r2SCAN+rVV10 gives CsTa8Ru4S2 [Cmcm] an E_f of -0.45 eV atom⁻¹.